Fe₄Ge (P-1, No. 2) was studied in r²SCAN, where its C11 equals 260 GPa, its C12 equals 127 GPa, its C13 equals 114 GPa, its C22 equals 274 GPa, its C23 equals 97.3 GPa and its C33 equals 293 GPa.
Ti substituting for Mo (site 3 of 4) in W2Mo7Pt3 (Pm) (1 in 14) was studied in TM, where its D(E) averaged from about 0.4 eV below to about 0.4 eV above EF equals 0.861 states/eV per atom.
Within r²SCAN, the neutral Cu vacancy (V_Cu) (site 2 of 3) in InCu₃Ga₄O₈ (Pmm2, No. 25) (32-atom cell, from the pure elements) is found to have a defect formation enthalpy ΔHf of 0.50 eV.
Within r2SCAN with HSE06 band edges, Li on Ta's site in LiTa3O8 (C2/c) (site 8f at 0.24 0.09 0.75, in the growth that favours it most) is found to have a formation energy at the VBM for charge state +3 of 2.63 eV, a formation energy at the VBM for charge state +1 of 4.25 eV, a formation energy at the VBM for charge state 0 of 5.97 eV, a formation energy at the VBM for charge state -1 of 7.49 eV, a formation energy at the VBM for charge state -3 of 11.42 eV and a formation energy at the VBM for charge state -4 of 13.06 eV.
YSbAs2 (Pm) was studied in r2SCAN+rVV10 (remark: metallic, and in good metals electrons carry most of the heat), where its B/G equals 1.71, its longitudinal elastic wave velocity (vl) equals 4.29 km s⁻¹, its transverse acoustic velocity equals 2.46 km s⁻¹, its average elastic wave velocity vm equals 2.74 km s⁻¹, its θD equals 277 K and its minimum lattice thermal conductivity κ_min equals 0.59 W/mK.
Si2C2H3Cl5 (P-1) was studied in r²SCAN, where its ΔHf equals -0.85 eV/atom.
Zr₃SnO₈ (P-43m, No. 215) was studied in r²SCAN, where its energy separation between the two highest valence bands equals 0.00 eV.
K₅AsS₄F₂ (Amm2, No. 38) was studied in r2SCAN+rVV10 shifted to the HSE06 gap, where its lowest photon energy with direct absorption coefficient α_dir ≥ 1 μm⁻¹ equals 3.53 eV, its calculated E_onset − Eg equals 0.35 eV, its lowest photon energy with direct absorption coefficient α_dir ≥ 10 μm⁻¹ equals 4.22 eV, its coefficient of direct absorption for 589 nm light equals 0.00 per μm and its η_max of an ideal 0.5 μm thick solar cell (direct transitions only) equals 1.3 %.
Within r2SCAN+SOC, Sr₂H₃B₅O₁₁ (C2, No. 5) is found to have a spin-splitting energy ΔE (VB) of 6 meV and a SOC-induced conduction-band spin splitting of 0.00 meV.
Ni2TaAl (Fm-3m) was studied in r²SCAN, where its ΔHf equals -0.47 eV/atom.
Interstitial Y in YScO3 (Ibca) was studied in r2SCAN with HSE06 band edges, where its transition level ε(2+/+) measured from the VBM equals 4.43 eV, its transition level ε(2+/+) measured down from the CBM equals 1.18 eV, its transition level ε(+/0) measured from the VBM equals 4.79 eV and its transition level ε(+/0) measured down from the CBM equals 0.82 eV.
Cu₄AgAl₃ (Pmma, No. 51) was studied in r²SCAN, where its reflectance trough wavelength equals 670 nm and its reflectance at the dip equals 54 %.
AgSc(SeO₄)₂ (R-3, No. 148) was studied in r²SCAN, where its Vzz at the Ag nucleus equals 2.44 ×10²¹ V/m², its ηQ(Ag) equals 0.00, its Vzz at the Sc nucleus equals -1.12 ×10²¹ V/m², its ηQ(Sc) equals 0.00, its modulus of the scandium nuclear quadrupole coupling e²Qq/h equals 5.94 MHz and its highest nuclear quadrupole resonance frequency of scandium equals 1.27 MHz.
Within r²SCAN, Re3Os4Pt (P-6m2) is found to have a ΔHf of -0.12 eV/atom.
Within r2SCAN+rVV10, SiAsSe3 (R-3) is found to have a minimum Si–Se interatomic distance of 2.29 Å and a minimum As–Se interatomic distance of 2.47 Å.
barium orthogermanate (Ba₂GeO₄) (P2₁/m, No. 11) was studied in r²SCAN, where its vibrational free energy at 50 K equals 53 meV per atom, its vibrational free energy at 100 K equals 49 meV per atom, its vibrational free energy at 200 K equals 33 meV per atom, its vibrational free energy at 298 K equals 8 meV per atom, its vibrational free energy at 600 K equals -107 meV per atom and its vibrational free energy at 1000 K equals -315 meV per atom.